crystal	space group	theory	remark	result
Ta2W3C2N3	Pm	TPSS	-	unit-cell volume (Z = 1) 105.6 Å³; volume per atom 10.56 Å³
Mo3WSe4S4	Cm	rVV10	-	unit-cell volume 480.8 Å³; number of formula units Z 2
L12 PdCu3	Pm-3m	PBEsol	-	unit-cell volume (4 atoms) 48.80 Å³; volume per atom 12.20 Å³
rutile NbO2	-	PBE	-	unit-cell volume (6 atoms) 71.85 Å³; volume per atom 11.97 Å³
Zr8O3N2	C2/m	r2SCAN	-	unit-cell volume (26 atoms) 385.8 Å³
PTaBr8	P2/m	r²SCAN+D3(BJ)-ATM	-	unit-cell volume (Z = 1) 293.2 Å³
Ag2MnGaSe4	Ama2	SevenNet-0 (machine-learned potential)	-	unit-cell volume (Z = 4) 830.3 Å³
Rb2MgSiS4	Fddd	r²SCAN+rVV10	-	unit-cell volume (Z = 8) 1812 Å³; volume per atom 28.31 Å³
Mg3Pd4Sb	C2/m	PET-OMAD-S (machine-learned potential)	-	unit-cell volume 258.5 Å³; number of atoms in the cell 16
Mn3Sn	P63/mmc	PBEsol	-	unit-cell volume 105.9 Å³; number of formula units Z 2
Tl3PaPu3S8	R-3m	r²SCAN+rVV10	-	unit-cell volume (hexagonal axes, Z = 3) 1287 Å³
AlSnS2	I4/mcm	r²SCAN+SOC	-	unit-cell volume (16 atoms) 381.7 Å³
InAlPAs	P3m1	r2SCAN	-	unit-cell volume (8 atoms) 194.1 Å³
Li2GdLaSi3	Cmcm	PBE+U	-	unit-cell volume 554.7 Å³; number of formula units Z 4; volume per atom 19.81 Å³
Sr2Au4In3Al	P-4m2	r2SCAN	-	unit-cell volume 241.6 Å³; number of formula units Z 1; volume per atom 24.16 Å³
Mn5Ge3	Im-3m	PBEsol	-	unit-cell volume (16 atoms) 185.9 Å³; volume per atom 11.62 Å³
RbK2(CO3)2	R-3m	r2SCAN	-	unit-cell volume (hexagonal axes) 572.2 Å³; number of atoms in the cell 33; volume per atom 17.34 Å³
LaPdAuIn	R3m	PET-MAD-S 1.6 (machine-learned potential)	-	unit-cell volume (hexagonal axes) 275.5 Å³; number of atoms in the cell 12
Zr3Ti3Ga2P	P-62m	PET-OMat-S (machine-learned potential)	-	unit-cell volume 161.5 Å³; number of formula units Z 1
Ta3NbAsP3	Cm	PBEsol	-	unit-cell volume 253.7 Å³; number of formula units Z 2
Zr2PdSb3	P-4m2	r2SCAN	-	unit-cell volume (6 atoms) 135.1 Å³
SrGaIrO6	P312	r2SCAN	-	unit-cell volume 122.9 Å³; number of atoms in the cell 9
VWN	P31m	MACE-MPA-0 (machine-learned potential)	-	unit-cell volume 103.5 Å³; number of formula units Z 3
WSbS3	P3m1	rev-vdW-DF2	-	unit-cell volume 111.5 Å³; number of atoms in the cell 5
YAgTeS	Cmm2	PBEsol	-	unit-cell volume (16 atoms) 385.5 Å³
SrCdZnSb2	P3m1	r2SCAN	-	unit-cell volume 145.8 Å³; number of atoms in the cell 5
Al3BP3Sb	P3m1	HSE06	-	unit-cell volume (Z = 1) 161.2 Å³; volume per atom 20.15 Å³
HfTiW2O10	Pmm2	PBEsol	-	unit-cell volume (14 atoms) 173.1 Å³
Ta6SnPb	F4_132	r2SCAN	-	unit-cell volume (64 atoms) 1205 Å³
K2PdCl4	C2/m	r²SCAN+rVV10	-	unit-cell volume (Z = 2) 384.2 Å³
Ru3HgC	Pm-3m	PBEsol	doubtful	unit-cell volume 66.95 Å³; number of formula units Z 1
Ti6RhCu	Cmmm	PBEsol	-	unit-cell volume (16 atoms) 245.2 Å³